{"compound": "hexagonal NiY2Si3", "space_group": "#191", "method": "r2SCAN", "electronic DOS at the Fermi energy [per eV per atom]": 0.37}
{"compound": "monoclinic Cu3SrBa2F14", "space_group": "#15", "method": "r2SCAN", "effective electron mass in the b direction [m_e]": 5.3}
{"compound": "Hf4SnPN2", "space_group": "P-6m2", "method": "r2SCAN", "average QTAIM atomic volume of Hf [Å3]": 13.2, "average QTAIM atomic volume of Sn [Å3]": 26.9, "average QTAIM atomic volume of P [Å3]": 20.4, "average QTAIM atomic volume of N [Å3]": 12.5}
{"compound": "tetragonal Al2GaFe3", "space_group": "#123", "system": "under biaxial strain of -1.2% in the (001) plane", "method": "r2SCAN", "remark": "doubtful: it relaxed to a cell whose proportions differ from the given one's by over 8%", "calculated E_gap [eV]": 0.00}
{"compound": "BiSb3O8", "space_group": "C2", "method": "PBEsol", "static dielectric constant κ": 22.8}
{"compound": "inverse perovskite potassium auride oxide", "system": "p-type carriers", "method": "HSE06 + SOC", "thermoelectric power (TEP) at room temperature with doping of 1e+18 per cubic centimetre [μV/K]": 787, "thermoelectric power (TEP) at room temperature with doping of 1e+19 per cubic centimetre [μV/K]": 589, "thermoelectric power (TEP) at room temperature with doping of 1e+20 per cubic centimetre [μV/K]": 392, "thermoelectric power (TEP) at room temperature with doping of 1e+21 per cubic centimetre [μV/K]": 206}
{"compound": "BaSr4U3O14", "space_group": "Cmce", "method": "r2SCAN", "G-modulus [GPa]": 48.2, "E-modulus [GPa]": 125, "Poisson's ratio": 0.30, "crystallographic density Dx [g/cm³]": 6.63, "bulk modulus B [GPa]": 101, "universal anisotropy factor AU": 0.18}
{"compound": "monoclinic InCa2Si", "space_group": "#11", "method": "r2SCAN", "bare plasma frequency ωpl [eV]": 2.45, "square root of the mean-square Fermi velocity [×10⁵ m/s]": 4.09, "λ × ρ0 [×10⁻¹⁶ Ω m²]": 36.0, "minimum plasma energy ħω_p [eV]": 1.45, "ħω_p (max) [eV]": 3.21, "electrical resistivity times electron mean free path (ρ·λ) for transport along the best axis [×10⁻¹⁶ Ω m²]": 23.3}
{"compound": "trigonal Ti2NbSi2C5", "space_group": "#156", "system": "substitutional Ge impurity at the Si site (site 1 of 2), site fraction 1/8", "method": "PET-MAD-S 1.6 (machine-learned potential)", "substitutional energy [eV]": 1.29}
{"compound": "FrAlPo2", "space_group": "C2/c", "method": "r2SCAN+rVV10 shifted to the HSE06 gap", "refractive index at 589 nm nearly normal to the bc plane": 2.63, "real part of the refractive index for E ∥ b at 589 nm": 2.76, "n at 589 nm along the indicatrix axis 10° from the crystallographic c axis": 2.82}
{"compound": "cubic Al4InCuO8", "space_group": "#216", "system": "neutral interstitial F, pure-element reservoirs, 28-atom supercell", "method": "HSE06", "remark": "doubtful: it includes the strain energy of another functional's geometry", "formation energy [eV]": -0.43}
{"compound": "film of AuZn (100) on InP (110)", "method": "r2SCAN+rVV10", "shortest nearest-neighbor distance across the interface [angstrom]": 2.27, "interfacial dipole [eV]": -0.420}
{"compound": "monoclinic AlPd4Mn", "space_group": "#12", "method": "r2SCAN", "magnetic moment per atom [μB/atom]": 0.00}
{"compound": "monoclinic Zn2Au7Ag3", "space_group": "#10", "method": "r2SCAN", "DOS at EF with SOC [per eV per atom]": 0.28}
{"compound": "orthorhombic barium magnesium fluoride (BaMgF4)", "space_group": "#36", "method": "r2SCAN", "Ba a-axis RMS displacement at 298 K [angstrom]": 0.078, "root-mean-square displacement of barium atoms along b at 298 K [angstrom]": 0.131, "rms thermal displacement of Ba atoms parallel to c at 298 K [angstrom]": 0.106, "Mg a-axis RMS displacement at 298 K [angstrom]": 0.088, "root-mean-square displacement of magnesium atoms along b at 298 K [angstrom]": 0.086, "rms thermal displacement of Mg atoms parallel to c at 298 K [angstrom]": 0.081}
{"compound": "orthorhombic Au3YCa2", "space_group": "#65", "system": "(130) face, half a plane of Au termination above Au and Ca2Y", "method": "r2SCAN", "work function [eV]": 3.76}
{"compound": "monoclinic ZnK2Br3Cl", "space_group": "#11", "method": "r2SCAN+rVV10", "first-neighbor distance r(Zn–Cl) [angstrom]": 2.24, "first-neighbor distance r(Zn–Br) [angstrom]": 2.40, "first-neighbor distance r(K–Cl) [angstrom]": 3.10}
{"compound": "rhombohedral strontium uranate (SrUO4)", "space_group": "#166", "method": "r2SCAN", "hole effective mass in the ab plane [m_e]": 1.5, "c-axis hole mass mh,c [m_e]": 4.0}
{"compound": "stannite ZnCu2SiTe4", "space_group": "#121", "system": "substitutional Nb impurity at the Si site, site fraction 1/4", "method": "vdW-DF-C09", "remark": "doubtful: it includes the strain energy of another functional's geometry", "substitutional energy [eV]": 0.76}
{"compound": "orthorhombic AlBa3Sb3", "space_group": "#64", "method": "r2SCAN + SOC", "remark": "The undoped crystal's own electrons and holes change the coefficient by 10 μV/K or more up to 10¹⁸ per cm³ at 600 K and up to 10¹⁹ at 900 K, and the second set's often at heavier doping and lower temperature too. Those values hang on the gap, and on giving electrons and holes the same relaxation time. r2SCAN usually makes a gap too narrow. HSE06 gives these bands a gap of 0.80 eV", "σc/τ (undoped, 300 K) [×10¹⁸ per Ω m s]": 1.2e-05, "σc/τ (undoped, 600 K) [×10¹⁸ per Ω m s]": 0.014, "σc/τ (undoped, 900 K) [×10¹⁸ per Ω m s]": 0.18}
{"compound": "film of WB2 (0001) on BaMg2Sb2 (0001)", "method": "r2SCAN+rVV10", "shortest nearest-neighbor distance across the interface [angstrom]": 2.79, "interfacial dipole [eV]": 1.67}
{"compound": "orthorhombic NbZrSi2", "space_group": "#26", "method": "r2SCAN", "mean imaginary part of the interband dielectric function from 800 to 2500 nm": 34}
{"compound": "CoPd3Ni8", "space_group": "C2/m", "method": "EAM (force field)", "incompressibility [GPa]": 156}
{"compound": "triclinic TlKF3", "space_group": "#2", "method": "r2SCAN", "atomic volume [Å³/atom]": 19.5}
{"compound": "trigonal Zn5Te4Se", "space_group": "#156", "system": "(11-20) face, Zn5Te4Se termination above Zn5Te4Se, from the bulk band edges", "method": "r2SCAN+rVV10", "surface electron affinity [eV]": 4.19}
{"compound": "monoclinic Ni3Pt4CoSi4", "space_group": "#6", "system": "neutral Pt vacancy (12-fold site), pure-element reservoirs, 24-atom supercell", "method": "PET-MAD-S 1.6 (machine-learned potential)", "formation energy [eV]": 1.20}
{"compound": "orthorhombic Cu3CaSr", "space_group": "#63", "method": "r2SCAN", "ρ × λ (worst axis) [×10⁻¹⁶ Ω m²]": 20.8}
{"compound": "defect chalcopyrite mercury gallium telluride", "method": "r2SCAN + SOC", "remark": "The undoped crystal's own electrons and holes change the coefficient by 10 μV/K or more up to 10¹⁸ per cm³ at 900 K, and the second set's often at heavier doping and lower temperature too. Those values hang on the gap, and on giving electrons and holes the same relaxation time. r2SCAN usually makes a gap too narrow. HSE06 gives these bands a gap of 1.25 eV", "undoped electrical conductivity over relaxation time along the a axis at 600 K [×10¹⁸ per Ω m s]": 0.00063, "undoped electrical conductivity over relaxation time along the a axis at 900 K [×10¹⁸ per Ω m s]": 0.025, "σc/τ (undoped, 600 K) [×10¹⁸ per Ω m s]": 0.00049, "σc/τ (undoped, 900 K) [×10¹⁸ per Ω m s]": 0.020}
{"compound": "rhombohedral Mg5SeS4", "space_group": "#166", "method": "r2SCAN", "crystallographic density Dx [g/cm³]": 3.01, "energy above the convex hull of competing phases [meV atom⁻¹]": 11, "atomization energy per atom [eV per atom]": 3.92}
{"compound": "orthorhombic Cs8P2S", "space_group": "#71", "method": "r2SCAN+rVV10", "ΔE_hull [meV atom⁻¹]": 11, "atomization energy per atom [eV per atom]": 2.08, "crystallographic density Dx [g/cm³]": 4.30}
{"compound": "cubic Ag3SO4F", "space_group": "#215", "method": "r2SCAN", "incompressibility [GPa]": 74}
{"compound": "tetragonal Zn4CaSi3", "space_group": "#123", "method": "mBEEF", "remark": "doubtful: it includes the strain energy of another functional's geometry", "ΔHf [eV per atom]": -0.09}